Task: estimate the r2SCAN+rVV10 result for BeHfB in P6$_{3}$/mmc, #194.
Answer: energy of formation -0.7 eV per atom